First-principles data

Task: estimate the r²SCAN result for rhombohedral Al₂PAs (R3m) (-2.4% (101̄0) biaxial strain).
Answer: computed smallest direct gap 2.416 eV

Q: What does r²SCAN give for monoclinic Pt₂NiCoLa₈ (P2/m)?
A: The magnetic moment is 0.07 μB per atom.